According to HSE06 hybrid DFT, Co2ZnSn (space group I4/mmm) has a total magnetic moment per atom of 0.84 Bohr magnetons per atom.